Computed values

| compound | symmetry | system | method | remark | result |
|---|---|---|---|---|---|
| BaO<sub>6</sub>Sr<sub>2</sub>W | P2<sub>1</sub>/c, #14 | - | DFT-r2SCAN | has imaginary modes | phonon ω<sub>min</sub> (imaginary modes negative) -74 1/cm; highest phonon frequency ω<sub>max</sub> 789 1/cm |
| Mn<sub>2</sub>Na<sub>2</sub>Se<sub>6</sub>V | C2/m, #12 | - | DFT-r2SCAN | - | average volume per atom 22.5 A^3/atom |
| brookite titanium dioxide | Pbca, #61 | aluminum incorporated on the titanium sublattice (Al<sub>Ti</sub>) | r2SCAN with HSE06 band edges | - | number of unpaired electrons per defect of charge +2 1; number of unpaired electrons per defect of charge +1 0.00; number of unpaired electrons per defect of charge -1 0.00 |
| Au<sub>5</sub>Sr<sub>5</sub>Zn<sub>2</sub> | C2/m, #12 | - | DFT-r2SCAN | - | Fermi-level DOS including spin-orbit effects 0.49 per eV per atom |